DFT results

r2SCAN gives CSe5Zr4 (space group C2/m) a maximum ρλ over the transport axes of 73.5 ×10⁻¹⁶ Ω m².